Computed values

InAl3P2As2 in P-4m2, no. 115, +2% uniaxial strain along [110] | r²SCAN | mean transverse normal strain: -0.649 %
VS2H in R3m, no. 160, +3% uniaxial strain along [1-100] | HSE06+D3 | mean transverse normal strain: -0.667 %
In4AsPSb2 in I-4, no. 82, +2% uniaxial strain along [001] | r²SCAN | mean transverse normal strain: -0.680 %
copper aluminum sulfide in P63/mmc, no. 194, -1.2% uniaxial strain along [11-20] | r²SCAN | mean transverse normal strain: 0.223 %